First-principles data

DFT-r2SCAN gives the (100) surface plane of lithium aluminum arsenide (LiAlAs2) [Pca2_1] a VBM depth below vacuum of 4.73 eV. DFT-r2SCAN predicts that the (110) surface of Cu2BeSnSe4 [I-4] (ending in Se over CuSn, from the bulk band edges) has a VBM depth below vacuum of 5.29 eV. DFT-r2SCAN predicts that the (100) surface of KAuS5 [Ibam] (ending in 4 S over S, from the bulk band edges) has a VBM depth below vacuum of 5.90 eV. r2SCAN+rVV10 gives the (110) surface plane of rocksalt strontium monoselenide [Fm-3m] (outermost layer SrSe, subsurface SrSe, from the bulk band edges) a VBM depth below vacuum of 4.83 eV. DFT-r2SCAN gives the (111) surface plane of strontium zinc arsenide (Sr2Zn2As3) [C2/m] (outermost layer Sr, subsurface Zn, from the bulk band edges) a VBM depth below vacuum of 2.87 eV. r2SCAN+rVV10 predicts that the (001) surface plane of barium arsenide (BaAs2) [Pc] (outermost layer As, subsurface As and BaAs, from the bulk band edges) has a VBM depth below vacuum of 3.77 eV. DFT-HSE06 gives the (010) surface plane of SrKPS4 [Pnma] (outermost layer a half-occupied layer of S, subsurface KSrPS2, from the bulk band edges) a VBM depth below vacuum of 6.44 eV. DFT-r2SCAN gives the (110) surface of Gd11Y5O24 [C2] (ending in GdO2 over Y2O2, GdO2, GdO3, 2 Gd and GdO3, from the bulk band edges) a VBM depth below vacuum of 5.06 eV.